- EuGeK₂Se₅ (space group P2₁/c, #14): r2SCAN+rVV10 second-order elastic constant C44 10.9 GPa, second-order elastic constant C55 16.6 GPa, second-order elastic constant C66 11.6 GPa, second-order elastic constant C15 0.3 GPa, second-order elastic constant C25 -3.7 GPa, second-order elastic constant C35 3.0 GPa
- AuCl₄Na₅ (space group C2/m, #12): HSE06 calculated density 3.183 g/cm³, nearest-neighbor distance averaged over all atoms 2.805 Å, lattice parameter a 13.56 Å, unit-cell parameter b 4.005 Å, unit-cell edge length c 10.03 Å, cell angle beta (conventional cell) 119.6 degrees
- IrYZr (space group Pnma, #62): r2SCAN optical absorption per unit volume of a small spherical particle in water between 400 and 700 nm 14 μm²/μm³, optical absorption per unit volume of a small spherical particle in water between 700 and 1350 nm 6.8 μm²/μm³
- CaCu₂O₂ (space group I4₁/amd, #141): r2SCAN conduction-band density-of-states effective mass 0.27 m_0, CB effective density of states at 300 K 3.5e+18 per cm³, spacing of the two lowest CBs 0.32 eV, hole mass 1.7 m_0, density of states effective mass of holes 3.1 m_0, effective density of states for holes at T = 300 K 1.4e+20 per cm³
- CoO₇P₂Sr (space group P2₁/c, #14), at 300 K: r2SCAN+U 3rd-order/2nd-order force ratio in percent for thermal displacements with classical statistics 14, percentage share of four-phonon interactions in the scattering of heat-conducting phonons 8, percent of lattice heat conduction due to interband phonon tunneling 15
- Br₆CdRbSc (space group P312, #149): r2SCAN lowest ω_opt(Γ) (< 0 if imaginary) 34.59 1/cm, direction-averaged optical dielectric constant 3.064, orientationally averaged refractive index in the long-wavelength limit 1.751, birefringence Δn (n_e − n_o) -0.161
- Te (space group R-3): HSE06+SOC S (undoped, τ ∝ 1/DOS, 600 K) -191 μV/K, S (undoped, τ ∝ 1/DOS, 900 K) -68 μV/K
- Au (111) [Fm3̄m] on CaCO₃ (101̄1) [R3̄c]: r2SCAN+rVV10 with HSE06 band edges (remark: this method failed a lab check: a barrier's change between two metals on one substrate) electron barrier height 4.55 eV, hole barrier height 2.58 eV